Computed values

When MgGa2Se2S2 [#166] is calculated with r2SCAN+rVV10, the Cv(50 K) is 41.3 J/(mol K), the Cv(100 K) is 95.9 J/(mol K), the Cv(200 K) is 144.2 J/(mol K), the Cv(298 K) is 158.9 J/(mol K), the Cv(600 K) is 170.8 J/(mol K) and the Cv(1000 K) is 172.9 J/(mol K).
When Ti3S4Se2 [Cm] is calculated with PBEsol+DMFT, the linear specific heat coefficient γ is 2.304 mJ/(mol K²).
When TlCu3S3 [#223] is calculated with r2SCAN meta-GGA, the energy above the hull (EAH) is 4 meV/atom, the crystal binding energy relative to isolated atoms is 3.56 eV atom⁻¹, the density of states at the Fermi energy is 0.64 per eV per atom, the bare Sommerfeld coefficient is 10.50 mJ/(mol K²), the mass density is 6.11 g/cm³ and the formation energy per atom including spin-orbit coupling is -0.306 eV atom⁻¹.
When LaNi2SnSb [#129] is calculated with r2SCAN meta-GGA, the energy above the hull (EAH) is 109 meV/atom, the crystal binding energy relative to isolated atoms is 4.42 eV atom⁻¹, the density of states at the Fermi energy is 0.69 per eV per atom, the bare Sommerfeld coefficient is 8.10 mJ/(mol K²), the mass density is 8.08 g/cm³ and the formation energy per atom including spin-orbit coupling is -0.611 eV atom⁻¹.
When Th2IrAs2 [#194] is calculated with r2SCAN meta-GGA, the energy above the hull (EAH) is 0.0 meV/atom, the crystal binding energy relative to isolated atoms is 6.33 eV atom⁻¹, the density of states at the Fermi energy is 0.62 per eV per atom, the bare Sommerfeld coefficient is 7.25 mJ/(mol K²), the mass density is 11.27 g/cm³ and the formation energy per atom including spin-orbit coupling is -1.375 eV atom⁻¹.
We ran r2SCAN meta-GGA on CaZrP [#129] and found that its energy above the hull (EAH) is 97 meV/atom, its crystal binding energy relative to isolated atoms is 4.79 eV atom⁻¹, its density of states at the Fermi energy is 0.26 per eV per atom, its bare Sommerfeld coefficient is 1.80 mJ/(mol K²) and its mass density is 4.07 g/cm³.
When Ni7Si [#225] (+2.4% uniaxial strain along [111], other dimensions held) is calculated with PBEsol+DMFT, the linear specific heat coefficient γ is 70.808 mJ/(mol K²).
When La12Ni6P [#204] is calculated with r2SCAN meta-GGA, the energy above the hull (EAH) is 82 meV/atom, the crystal binding energy relative to isolated atoms is 4.43 eV atom⁻¹, the density of states at the Fermi energy is 1.14 per eV per atom, the bare Sommerfeld coefficient is 51.1 mJ/(mol K²) and the mass density is 6.57 g/cm³.
We ran r2SCAN meta-GGA on Ta3Mn4Al [#123] and found that its energy above the hull (EAH) is 68 meV/atom, its crystal binding energy relative to isolated atoms is 5.17 eV atom⁻¹, its density of states at the Fermi energy is 0.33 per eV per atom, its bare Sommerfeld coefficient is 6.32 mJ/(mol K²), its mass density is 11.24 g/cm³ and its formation energy per atom including spin-orbit coupling is -0.133 eV atom⁻¹.
We ran r2SCAN, harmonic, at constant volume on wadeite-type Rb2HfSi3O9 and found that its r²SCAN-calculated harmonic lattice heat capacity Cv at 298 K is 258 J/(mol K).
When NiPt2Zn [I4/mmm] is calculated with r2SCAN meta-GGA, the energy above the hull (EAH) is 6 meV/atom, the crystal binding energy relative to isolated atoms is 4.75 eV atom⁻¹, the density of states at the Fermi energy is 0.62 per eV per atom, the bare Sommerfeld coefficient is 5.88 mJ/(mol K²), the mass density is 15.62 g/cm³ and the formation energy per atom including spin-orbit coupling is -0.355 eV atom⁻¹.
When BaVSeS2 [Amm2] is calculated with r2SCAN meta-GGA, the energy above the hull (EAH) is 54 meV/atom, the crystal binding energy relative to isolated atoms is 4.60 eV atom⁻¹, the density of states at the Fermi energy is 0.42 per eV per atom, the bare Sommerfeld coefficient is 4.95 mJ/(mol K²) and the mass density is 4.69 g/cm³.